Calculated properties

We ran SG4 on Zr2InZn6 in P6/mmm and found that its lowest zone-center optical phonon frequency (negative if imaginary) is 80.77 cm⁻¹.
When Zr6CON2 in R3 is calculated with DFT-r2SCAN, the 11 component of the elastic stiffness tensor in Voigt notation is 345 GPa, the 12 component of the elastic stiffness tensor in Voigt notation is 123 GPa, the 13 component of the elastic stiffness tensor in Voigt notation is 114 GPa, the 33 component of the elastic stiffness tensor in Voigt notation is 352 GPa, the 44 component of the elastic stiffness tensor in Voigt notation is 112 GPa and the 14 component of the elastic stiffness tensor in Voigt notation is -3.5 GPa.